| Crystal | Space group | System | Functional | Remark | Result |
|---|---|---|---|---|---|
| Ni2O7V2 | No. 14 | neutral Ni vacancy, 4e site (0.3, 0.11, 0.18), under Ni-rich conditions | r2SCAN+U | - | Δμ_tot 0.0 μB |
| AlO6Sr2V | No. 225 | - | PBEsol | doubtful | me* 1.18 mₑ |
| PPd2Pt2 | No. 37 | - | r2SCAN | - | stiffness matrix element C44 18.1 GPa; stiffness matrix element C55 26.0 GPa; stiffness matrix element C66 50.8 GPa |
| Ta0.76Ti0.24 glass | - | - | r2SCAN | a learned potential made the glass; some cells are partly ordered | density d 13.5 g/cm^3 |
| Cu3Ni2Zn3 | No. 189 | - | r2SCAN | - | Cu quadrupolar coupling constant CQ (absolute value) 8.51 MHz; position of the highest-frequency peak in the copper NQR spectrum 4.48 MHz; main component Vzz of the EFG tensor at Zn -3.29 ×10²¹ V/m²; Zn-site field-gradient asymmetry parameter 0.99; Zn quadrupolar coupling constant CQ (absolute value) 9.71 MHz; position of the highest-frequency peak in the zinc NQR spectrum 2.57 MHz |
| Mg3S4Zn | No. 215 | Zn-on-S antisite defect | r2SCAN with HSE06 band edges | further charges may be stable | E_ZPL (hole capture, initial charge +1) 2.39 eV; lattice relaxation energy for hole capture by the +1 charge state 1.00 eV; luminescence peak if a centre of charge +1 captures a hole radiatively 1.39 eV; emission linewidth at 300 K for hole capture by the +1 charge state 0.56 eV |
| Co6LaY2 | No. 191 | - | r2SCAN | - | K0 98 GPa |
| Ag3CsPr2Te5 | No. 63 | - | r2SCAN+rVV10 | - | lattice vibrational free energy at 50 K 15 meV/atom; lattice vibrational free energy at 100 K 6 meV/atom; lattice vibrational free energy at 200 K -27 meV/atom; lattice vibrational free energy at 298 K -73 meV/atom; lattice vibrational free energy at 600 K -255 meV/atom; lattice vibrational free energy at 1000 K -558 meV/atom |